First-principles data

Within DFT-PBEsol, the point defect Sb_{P} (site 3 of 3) in In₅AlP₃As₃ (P1) (1 out of 6) is found to have a substitution energy of 0.71 eV.
Within DFT-r2SCAN, V substituting for Ge in stannite Cu2ZnGeS4 (I-42m) (1 in 4) is found to have a substitution energy of -1.48 eV.
The point defect C_{O} (5-fold site) in Cd₂SnO₄ (cadmium orthostannate) (Pbam) (1 out of 16) was studied in DFT-r2SCAN, where its substitution energy equals 7.51 eV.
Within TPSS, As substituting for S (site 1 of 4) in Hf4S4Se3Te (P3m1) (1 in 12) (remark: doubtful: it includes the strain energy of another functional's geometry) is found to have a substitution energy of 2.35 eV.
As substituting for P (site 3 of 4) in InGa7P8 (Amm2) (1 in 16) was studied in DFT (LDA) (remark: doubtful: it includes the strain energy of another functional's geometry), where its substitution energy equals 0.21 eV.
The point defect Cd_{Ga} in L12 ScGa₃ (1 out of 24) was studied in DFT-r2SCAN, where its substitution energy equals 0.32 eV.
Within DFT-r2SCAN, the point defect P_{B} in orthorhombic ruthenium diboride (1 out of 16) is found to have a substitution energy of 1.51 eV.
The point defect Pb_{In} (site 3 of 7) in In₇N₃P₃As (Cm) (1 out of 14) was studied in PET-OMAD-S (machine-learned potential), where its substitution energy equals 1.33 eV.
Within PET-OMat-S (machine-learned potential), the point defect Gd_{La} in La₂Ni₉Si (Cmmm) (1 out of 6) is found to have a substitution energy of -0.08 eV.
Within SCAN+rVV10, I substituting for S in Ag2Al2SSe3 (C2) (1 in 4) (remark: doubtful: it includes the strain energy of another functional's geometry) is found to have a substitution energy of 2.77 eV.
The point defect Br_{O} (site 3 of 4) in LaTaO₄ (lanthanum tantalate) (Cmc2₁) (1 out of 16) was studied in DFT (LDA) (remark: doubtful: it includes the strain energy of another functional's geometry), where its substitution energy equals 5.41 eV.
The point defect Lu_{Hf} (site 2 of 2) in Sr₃CaHf₄O₁₂ (Pm) (1 out of 8) was studied in r²SCAN+rVV10 (remark: doubtful: it includes the strain energy of another functional's geometry), where its substitution energy equals 3.28 eV.
Pt substituting for Ge in β-Ge3N4 (P63/m) (1 in 12) was studied in DFT-PBEsol, where its substitution energy equals 4.78 eV.
The point defect Ge_{Nb} in KNaLaNbO₅ (P4/nmm) (1 out of 4) was studied in DFT-r2SCAN, where its substitution energy equals 6.28 eV.
The point defect Zn_{Na} in NaAg₂BiBr₆ (R3) (1 out of 4) was studied in DFT-r2SCAN, where its substitution energy equals 3.26 eV.
The point defect Se_{Te} in Pd₂BiTe₃ (P3̄m1) (1 out of 18) was studied in DFT-PBEsol, where its substitution energy equals 0.09 eV.
Co substituting for Au in CaPdAuAg (I-4m2) (1 in 8) was studied in PET-OMat-S (machine-learned potential), where its substitution energy equals 2.15 eV.
Within mBEEF, the point defect Sb_{Ge} in cubic antiperovskite Ca₃GeO (1 out of 8) (remark: doubtful: it includes the strain energy of another functional's geometry) is found to have a substitution energy of -0.70 eV.
La substituting for Ca (4-fold site) in CaHfO3 (Cmcm) (1 in 8) was studied in DFT-r2SCAN, where its substitution energy equals 1.08 eV.
The point defect Ga_{Ge} in Zr₃CuAl₃Ge₂ (P6̄2m) (1 out of 6) was studied in DFT-r2SCAN, where its substitution energy equals 0.10 eV.
Within SevenNet-l3i5 (machine-learned potential), the point defect W_{Nb} (site 1 of 2) in ZrNb₂VN₄ (Pmm2) (1 out of 8) is found to have a substitution energy of 2.37 eV.
Within r²SCAN+SOC, the point defect Cd_{Pd} in Au₂PdSn (I4̄m2) (1 out of 8) (remark: doubtful: it includes the strain energy of another functional's geometry) is found to have a substitution energy of 0.33 eV.
Within DFT-HSE06, the point defect Bi_{Te} (site 1 of 2) in CsRbAg₂ZrTe₄ (P2) (1 out of 16) is found to have a substitution energy of 2.09 eV.
The point defect Cd_{Al} (site 1 of 6) in RuCu₃Al₆ (P3m1) (1 out of 18) was studied in DFT-PBEsol, where its substitution energy equals 0.79 eV.
The point defect B_{As} in enargite Cu₃AsS₄ (1 out of 4) was studied in DFT-r2SCAN, where its substitution energy equals -0.73 eV.
Na substituting for Pd in B2 PdAl (Pm-3m) (1 in 16) was studied in SevenNet-0 (machine-learned potential), where its substitution energy equals 2.29 eV.
Within DFT (LDA), a Zn atom occupying a B lattice site in B2 F8 Sr1 (C2/m) (1 in 8) (remark: doubtful: it includes the strain energy of another functional's geometry) is found to have a substitution energy of 6.68 eV.
The point defect Sb_{Te} (site 2 of 3) in Mo₄S₂Se₃Te₃ (P1) (1 out of 6) was studied in HSE06+D3(BJ) (remark: doubtful: it includes the strain energy of another functional's geometry), where its substitution energy equals 1.26 eV.
The point defect S_{Te} (site 2 of 2) in La₄GeTe₃ (Cmmm) (1 out of 12) was studied in DFT-HSE06, where its substitution energy equals -0.86 eV.
Within PET-OMat-S (machine-learned potential), the point defect Mg_{In} (site 5 of 5) in In₅SnSb₃Te (P1) (1 out of 15) is found to have a substitution energy of -0.25 eV.
Within DFT-HSE06, the point defect Ag_{Pt} (next to 5 Al and 7 Pt) in Pt₅Al₃ (Pbam) (1 out of 20) (remark: doubtful: it includes the strain energy of another functional's geometry) is found to have a substitution energy of 1.53 eV.
Within N12, the point defect Cl_{C} in Ta₃Al₂C (P4₁32) (1 out of 4) is found to have a substitution energy of 3.41 eV.